formula  symmetry  case  theory  remark  result
CsRb2LiBr4  Cmcm  -  r²SCAN+rVV10  -  electron density of states mass 0.39 m_e; effective density of conduction states at 300 K 6.2e+18 per cm³; distance to the next conduction band 0.59 eV; hole mass 6.0 m_e; hole density of states mass 8.2 m_e; effective density of valence states at 300 K 5.9e+20 per cm³
spinel Y2MgS4  Fd-3m  S vacancy  HSE  further charges may be stable  transition level above valence band (+2/+1) 2.28 eV; transition level below conduction band (+2/+1) 0.50 eV; transition level above valence band (+1/0) 2.69 eV; transition level below conduction band (+1/0) 0.09 eV